Computed values

Q: What does r2SCAN give for rhombohedral Ga₂O₃ (gallium oxide) [R-3, rhombohedral]?
A: The softest optical mode frequency at q = 0 (negative if unstable) is 135.0 cm^-1, the average ε∞ is 3.855 and the long-wavelength index of refraction (isotropic average) is 1.963.
Experimentally, Ga2O3 (C2/m) has an electronic permittivity of 3.7 (square of refractive index) and a refractive index of 1.93.

Q: What does r2SCAN+rVV10 with HSE06 band edges give for F(Te) in orthorhombic Ag₂SeSnTe₂ [Cmc2₁, orthorhombic] (remark: further charges may be stable)?
A: The (+/-) level relative to the valence band maximum is 0.32 eV and the (+/-) level's depth below the conduction band minimum is 0.22 eV.

Task: estimate the HSE06 with spin–orbit coupling result for p-type carriers in monoclinic InGa₂As₃ (indium gallium arsenide) [Cc, monoclinic].
Answer: Seebeck coefficient S at T = 300 K and doping concentration 1e+18 cm⁻³ 432 μV K⁻¹, Seebeck coefficient S at T = 300 K and doping concentration 1e+19 cm⁻³ 241 μV K⁻¹, Seebeck coefficient S at T = 300 K and doping concentration 1e+20 cm⁻³ 96 μV K⁻¹ and Seebeck coefficient S at T = 300 K and doping concentration 1e+21 cm⁻³ 38 μV K⁻¹

Q: What does r2SCAN+rVV10 give for riotintoite (Al(SO₄)(OH)·3H₂O)?
A: The electric field gradient Vzz at Al is 0.74 ×10²¹ V/m², the Al quadrupolar asymmetry parameter ηQ is 0.61, the magnitude of e²qQ/h at the Al site is 2.61 MHz, the highest NQR transition frequency for Al is 0.738 MHz, the electric field gradient Vzz at S is 2.12 ×10²¹ V/m² and the S quadrupolar asymmetry parameter ηQ is 0.85.

Q: What does r2SCAN with spin–orbit coupling give for conduction-band electrons in tetragonal OSeTh [P4/nmm, tetragonal]?
A: The Seebeck coefficient S at T = 600 K and doping concentration 1e+18 cm⁻³ is -506 μV K⁻¹, the Seebeck coefficient S at T = 600 K and doping concentration 1e+19 cm⁻³ is -310 μV K⁻¹ and the Seebeck coefficient S at T = 600 K and doping concentration 1e+20 cm⁻³ is -133 μV K⁻¹.

Q: What does r2SCAN+rVV10 give for a (110) slab of orthorhombic Ba₆Bi₃O (barium bismuth oxide) [Cmc2₁, orthorhombic] (Ba termination above Bi and Ba)?
A: The mean in-plane tensile surface stress is 0.2 N/m.

Task: estimate the r2SCAN+rVV10 result for BiTeCl in bilayer form (remark: this method failed a lab check: normal stiffness).
Answer: normal stiffness per unit area 33.7 GPa/nm

Task: estimate the r2SCAN+rVV10 with HSE06 band edges result for V(Se) in orthorhombic Bi₂Se₃ (Wyckoff 4c, x = 0.22, y = 0.25, z = 0.3) (remark: further charges may be stable).
Answer: (2+/0) level relative to the valence band maximum 1.18 eV and (2+/0) level's depth below the conduction band minimum 0.35 eV

Task: estimate the r2SCAN+rVV10 result for CsYCdSe3 [Cmcm].
Answer: rms vibrational amplitude of cesium along a single axis at T = 0 K 0.051 Å, rms vibrational amplitude of yttrium along a single axis at T = 0 K 0.042 Å, rms vibrational amplitude of cadmium along a single axis at T = 0 K 0.044 Å and rms vibrational amplitude of selenium along a single axis at T = 0 K 0.045 Å

Q: What does r2SCAN give for triclinic Li₂UMo₂O₁₀ (lithium uranium molybdenum oxide) [P-1, triclinic]?
A: The net magnetic moment μ is 0.00 μB/atom.

Q: What does r2SCAN give for triclinic CaMg₇O₂₄Si₈ [P1, triclinic]?
A: The energy above the ground-state hull is 11 meV atom⁻¹, the cohesive energy of the solid is 6.08 eV atom⁻¹ and the mass density is 3.19 g cm⁻³.

Q: What does r2SCAN give for hexagonal MgTa₃B₈ (magnesium tantalum boride) [P6/mmm, hexagonal]?
A: The shear modulus is 203 GPa, the Young's modulus of elasticity is 479 GPa, the Poisson's ratio is 0.18, the mass density is 9.78 g cm⁻³, the hydrostatic bulk modulus is 248 GPa and the universal anisotropic index is 0.29.

Q: What does PBEsol give for a (100) slab of orthorhombic Ca₃Pd₂Ga₂ intermetallic [Pbcm, orthorhombic]?
A: The surface energy per unit area is 0.82 J/m2.

Task: estimate the HSE12+SOC result for orthorhombic CaSnS₃ (calcium tin sulfide) [Cmcm, orthorhombic] (same cell size and shape as SrSnS₃).
Answer: calculated lowest direct bandgap 1.575 eV
In experiments on CaSnS3 (orthorhombic, Pnma), the band gap is 1.72 eV (film).

Task: estimate the r2SCAN result for V5Cr4Ga [P4/mmm].
Answer: V 3d PDOS at EF (states/eV/V atom) 0.83, Cr 3d PDOS at EF (states/eV/Cr atom) 0.48, Ga 4s PDOS at EF (states/eV/Ga atom) 0.019 and Ga 4p PDOS at EF (states/eV/Ga atom) 0.12

Q: What does r2SCAN give for Y3MgO [Pm-3m]?
A: The Y 4d PDOS at EF (states/eV/Y atom) is 0.71 and the O 2p PDOS at EF (states/eV/O atom) is 0.021.